Calculated properties

Cu2O(111) (Pn-3m) covered by Al(111) (Fm-3m); r2SCAN+rVV10; smallest cross-interface atomic separation: 1.79 Å; interfacial dipole shift: -0.484 eV
ScNiRh (Imma); r²SCAN; Sc 3d PDOS per atom integrated over occupied states: 1.8; EF-referenced center of mass of the occupied Sc 3d partial DOS: -2.42 eV; Ni 3d PDOS per atom integrated over occupied states: 8.8; EF-referenced center of mass of the occupied Ni 3d partial DOS: -2.03 eV; Rh 4d PDOS per atom integrated over occupied states: 8.4; EF-referenced center of mass of the occupied Rh 4d partial DOS: -2.98 eV
AlNbO3(011) (Pmn21); r²SCAN (remark: may be polar); surface energy γ: 1.82 J/m2
CuNbO3F(001) (P-1), outermost layer O, subsurface F, from the bulk band edges; r²SCAN; VBM depth below vacuum: 8.29 eV
AgTeI(010) (C2/m), 4.2 Å slab; LDA; VBM depth below vacuum: 5.33 eV
ScAu6Zn8 (R-3); r²SCAN; width of the hyperbolic frequency range: 0.00 eV; absorptive part ε2 of the interband dielectric function averaged from 800 to 2500 nm: 40
chalcopyrite MgSiP2 (I-42d), Si on P's site; HSE06; (+/0) charge transition level above the VBM: 0.62 eV; (+/0) charge transition level below the CBM: 1.38 eV; (0/−) charge transition level above the VBM: 1.22 eV; (0/−) charge transition level below the CBM: 0.78 eV
ZnCr2GeO6 (R3); HSE06; max abs(m) in Cr atomic spheres: 2.50 μ_B
YSc3Rh4 (R-3m); r²SCAN; shear modulus of elasticity: 50.9 GPa; Young's modulus (Y): 136 GPa; transverse contraction ratio: 0.34; volumetric mass density: 7.58 g cm⁻³; bulk modulus −V(∂P/∂V): 139 GPa; universal anisotropy: 0.01
Pm-3m CsBr(110) on R-3c AlF3(11-20), fit 2; r2SCAN+rVV10; interface separation energy: 0.390 J/m2; smallest cross-interface atomic separation: 2.44 Å; interfacial dipole shift: -1.74 eV
Pt2SnS6 (C2/m); r2SCAN+rVV10; B/G: 1.64; vl: 3.62 km/s; transverse sound velocity: 2.10 km/s; vm: 2.33 km/s; T_Debye: 253 K; minimum lattice thermal conductivity κ_min: 0.58 W/m·K
tetragonal BiOCl (P4/nmm); r2SCAN+D4; highest Γ phonon frequency (with NAC): 541 cm-1